InBiS3 (space group #11) by r2SCAN+rVV10 and r2SCAN -> frequency of the most intense IR-active phonon 124 cm-1, integrated intensity of the strongest infrared absorption band 1033 km/mol, total infrared absorption intensity 3359 km/mol, highest longitudinal-optic (LO) polar mode frequency 307 cm-1
WO3 (tungsten trioxide) (space group #14) by DFT (r2SCAN) -> frequency of the most intense IR-active phonon 626 cm-1, integrated intensity of the strongest infrared absorption band 2169 km/mol, total infrared absorption intensity 9126 km/mol, highest longitudinal-optic (LO) polar mode frequency 1039 cm-1
Zr3Gd4O12 (space group #2) by r2SCAN and HSE06 -> frequency of the most intense IR-active phonon 257 cm-1, integrated intensity of the strongest infrared absorption band 2120 km/mol, total infrared absorption intensity 19887 km/mol, highest longitudinal-optic (LO) polar mode frequency 720 cm-1
Au2ZnO4 (space group #141) by DFT (r2SCAN) -> frequency of the most intense IR-active phonon 575 cm-1, integrated intensity of the strongest infrared absorption band 2221 km/mol, total infrared absorption intensity 3257 km/mol, highest longitudinal-optic (LO) polar mode frequency 702 cm-1
Na2Fe(SO4)F3 (space group P21/m) by r2SCAN+U and HSE06 -> frequency of the most intense IR-active phonon 981 cm-1, integrated intensity of the strongest infrared absorption band 1111 km/mol, total infrared absorption intensity 5224 km/mol, highest longitudinal-optic (LO) polar mode frequency 1269 cm-1
CaCr2P2O8 (space group #2) by r2SCAN+U and HSE06 -> frequency of the most intense IR-active phonon 1009 cm-1, integrated intensity of the strongest infrared absorption band 972 km/mol, total infrared absorption intensity 8802 km/mol, highest longitudinal-optic (LO) polar mode frequency 1199 cm-1
Zn2P2Se6 (zinc phosphorus triselenide) (space group #148) by r2SCAN+rVV10 and r2SCAN -> frequency of the most intense IR-active phonon 433 cm-1, integrated intensity of the strongest infrared absorption band 1130 km/mol, total infrared absorption intensity 2176 km/mol, highest longitudinal-optic (LO) polar mode frequency 450 cm-1
C2H8Cl2MnN4O2 (space group #45) by r2SCAN+rVV10 and HSE06 -> frequency of the most intense IR-active phonon 3359 cm-1, integrated intensity of the strongest infrared absorption band 1652 km/mol, total infrared absorption intensity 12075 km/mol, highest longitudinal-optic (LO) polar mode frequency 3642 cm-1
MnSr2As2 (space group #36) by r2SCAN+rVV10 and HSE06 -> frequency of the most intense IR-active phonon 168 cm-1, integrated intensity of the strongest infrared absorption band 259 km/mol, total infrared absorption intensity 1187 km/mol, highest longitudinal-optic (LO) polar mode frequency 245 cm-1
Al2BiSe4 (space group #126) by r2SCAN+rVV10 and r2SCAN -> frequency of the most intense IR-active phonon 354 cm-1, integrated intensity of the strongest infrared absorption band 1023 km/mol, total infrared absorption intensity 2603 km/mol, highest longitudinal-optic (LO) polar mode frequency 449 cm-1
cubic perovskite cesium calcium hydride by DFT (r2SCAN) -> frequency of the most intense IR-active phonon 514 cm-1, integrated intensity of the strongest infrared absorption band 6511 km/mol, total infrared absorption intensity 9362 km/mol, highest longitudinal-optic (LO) polar mode frequency 1121 cm-1
CaGa2O4 (space group Pna21) by DFT (r2SCAN) -> frequency of the most intense IR-active phonon 519 cm-1, integrated intensity of the strongest infrared absorption band 356 km/mol, total infrared absorption intensity 3965 km/mol, highest longitudinal-optic (LO) polar mode frequency 792 cm-1
orthorhombic silicon diphosphide (space group #62) by r2SCAN+rVV10 and r2SCAN -> frequency of the most intense IR-active phonon 492 cm-1, integrated intensity of the strongest infrared absorption band 182 km/mol, total infrared absorption intensity 508 km/mol, highest longitudinal-optic (LO) polar mode frequency 544 cm-1
Fe3Ni2P6TeO24 (space group #146) by r2SCAN+U and HSE06 -> frequency of the most intense IR-active phonon 782 cm-1, integrated intensity of the strongest infrared absorption band 3730 km/mol, total infrared absorption intensity 36528 km/mol, highest longitudinal-optic (LO) polar mode frequency 1284 cm-1
α-quartz silica (space group #154) by DFT (r2SCAN) -> frequency of the most intense IR-active phonon 1072 cm-1, integrated intensity of the strongest infrared absorption band 1151 km/mol, total infrared absorption intensity 2476 km/mol, highest longitudinal-optic (LO) polar mode frequency 1243 cm-1
Rb2N3I (space group #127) by r2SCAN+rVV10 and r2SCAN -> frequency of the most intense IR-active phonon 2106 cm-1, integrated intensity of the strongest infrared absorption band 1697 km/mol, total infrared absorption intensity 1989 km/mol, highest longitudinal-optic (LO) polar mode frequency 2129 cm-1